## Mg$_3$Sn (space group P6$_3$/mmc, #194)
r2SCAN results
unit cell volume (Z = 2): 177.4 Å³

## Cl$_2$CsK (space group P4/mmm, #123)
PW91 results
unit-cell volume: 155.2 Å³
number of formula units Z: 1
volume per atom: 38.80 Å³

## AuNb$_3$ (space group P4/mmm, #123)
PBEsol results
cell volume: 69.33 Å³
number of atoms in the cell: 4

## AgAu$_{10}$Ir (space group P$\bar{1}$, #2)
PBEsol results
volume of the unit cell: 200.4 Å³
number of formula units Z: 1

## LuO$_3$V (space group Imma, #74)
PBEsol results
unit cell volume (Z = 4): 219.1 Å³

## BaCrCuS$_3$ (space group P2$_1$/m, #11)
PBEsol results
conventional cell volume: 233.0 Å³
number of formula units Z: 2
volume per atom: 19.41 Å³

## GeN$_2$Sn (space group Ima2, #46)
PBEsol results
cell volume V: 220.6 Å³
number of formula units Z: 4

## AsGa$_6$P$_4$Sb (space group P1, #1)
MACE-MPA-0 (machine-learned potential) results
conventional cell volume: 269.8 Å³
number of atoms in the cell: 12

## Mo$_2$O$_{14}$Ta$_2$W (space group P$\bar{1}$, #2)
r2SCAN+rVV10 results
cell volume V (Z = 1): 264.3 Å³
volume per atom: 13.91 Å³

## Cu$_2$Fe$_4$Ti$_5$Zr (space group I4/mmm, #139)
LDA results
cell volume V: 312.2 Å³
number of formula units Z: 2

## Y6InGaN8 (space group C2/m)
PET-OMAD-S (machine-learned potential) results
cell volume: 429.8 Å³
number of formula units Z: 2

## ordered Hf$_{0.5}$Ti$_{0.5}$Ge$_{0.5}$Si$_{1.5}$ (space group C2, #5)
r2SCAN results
unit cell volume: 185.6 Å³
number of atoms in the cell: 12

## La2Zr2O7 (space group Fd-3m)
PBEsol results
unit-cell volume (Z = 8): 1238 Å³

## Fe$_2$Ge$_3$O$_8$ (space group C2/m, #12)
r2SCAN+U results
unit cell volume (26 atoms): 275.9 Å³

## Sn2TeS (space group P4/mmm)
PBE results
volume of the unit cell: 116.3 Å³
number of formula units Z: 1

## LiTaIrAl (space group F-43m)
r2SCAN results
cell volume: 230.1 Å³
number of atoms in the cell: 16

## Na2Ti4OsVO14 (space group R3m)
r2SCAN+U results
conventional cell volume (hexagonal axes): 706.9 Å³
number of formula units Z: 3

## FeSi-type GeRu
r2SCAN results
unit cell volume (Z = 4): 114.4 Å³

## CsInP$_2$S$_6$ (space group Imm2, #44)
PBEsol results
unit cell volume: 528.2 Å³
number of formula units Z: 2

## AlS$_4$W (space group C2/m, #12)
HSE06 results
conventional cell volume (24 atoms): 454.8 Å³

## Ba$_4$In (space group I4/m, #87)
r2SCAN results
unit-cell volume (Z = 2): 545.2 Å³

## Pb$_3$Se$_2$Te (space group C2/c, #15)
r2SCAN results
cell volume (Z = 4): 750.5 Å³
volume per atom: 31.27 Å³

## SrAuO2 (space group P4/mmm)
r2SCAN results
volume of the conventional unit cell: 60.67 Å³
number of atoms in the cell: 4

## Hf$_4$Sn$_5$Zn$_2$ (space group P2/m, #10)
HISS results
volume of the unit cell: 231.8 Å³
number of atoms in the cell: 11